Simulation summary

La6P3As2Bi (No. 2), neutral vacancy on the As sublattice (V_As), 36-site supercell
functional: GGA-PBEsol
remark: doubtful: the moment doesn't fit the electron count, so bands are partly filled on this k-mesh
calculated ε(lowest unoccupied) − ε(highest occupied): 0.000 eV

SrRuCoO6 (No. 149), neutral H interstitial defect (H_i), 27-site supercell
functional: GGA-PBEsol
calculated ε(lowest unoccupied) − ε(highest occupied): 0.000 eV